Simulation summary

formula, space group, functional, result
MnNi₄Pt₇, "P-1, triclinic", DFT-r2SCAN, μ0M 0.70 T; spin polarization at the Fermi level -55 %
RbNpTiO₅, "C2/c, monoclinic", r²SCAN+U, μ0M 0.17 T
Y2RhPt9, P4/mmm, DFT-r2SCAN, μ0M 0.14 T; spin polarization at the Fermi level -8 %
W₂CrMn₃, "R-3m, rhombohedral", DFT-r2SCAN, μ0M 0.75 T; spin polarization at the Fermi level -31 %
Mn₂O₃F, "Imma, orthorhombic", r²SCAN+U, μ0M 1.36 T
Na₂YVF₈, "Cmmm, orthorhombic", r²SCAN+U, μ0M 0.14 T
CsMo(SO4)2, P-3, r²SCAN+U, μ0M 0.18 T
WNi3Rh4, Pmma, DFT-r2SCAN, μ0M 0.30 T; spin polarization at the Fermi level -40 %